First-principles data

At the r2SCAN with the gap of HSE06, with independent particles level, MgZn2Se3 in Cc shows an imaginary refractive index k of the film at 633 nm of 0.00 and a film RI at 633 nm of 2.44.